Calculated properties

[DFT (r2SCAN)] CsNa(ClO3)2 (C2/c): electron DOS mass m_de = 2.0 mₑ, 300 K effective density of conduction-band states N_C = 7.2e+19 cm⁻³, energy distance from the lowest conduction band to the next = 0.19 eV, effective mass of a hole (m*_h) = 14 mₑ, hole density-of-states effective mass = 12 mₑ, effective valence band density of states (300 K) = 9.9e+20 cm⁻³
[r²SCAN+U] MnPtF6 (#148), temp. 300 K: median mean free path of heat carriers = 22 nm, median heat-carrier speed = 2.6 km s⁻¹, κ-weighted median phonon relaxation time = 8.3 ps
[r²SCAN+U] Magnéli phase Ti6O11 (#2): mean Bader charge on titanium atoms = 2.29 e, mean Bader charge on oxygen atoms = -1.25 e
[r²SCAN+U] Pb2CrF6 (#2): electron DOS mass m_de = 2.4 mₑ, 300 K effective density of conduction-band states N_C = 9.2e+19 cm⁻³, splitting between the lowest CB and the next like-spin CB = 0.22 eV, hole density-of-states effective mass = 21 mₑ, effective valence band density of states (300 K) = 2.4e+21 cm⁻³, valence-band separation E_v1 − E_v2 within the VBM spin channel = 0.52 eV